Calculated properties

r2SCAN gives the (101̄0) surface of Ce₃CdAlS₇ (P6₃, No. 173) (remark: on (10−10), C next to Cd, H to S) a DFT-r2SCAN energy of side-by-side CH₄ dissociation products of 0.87 eV.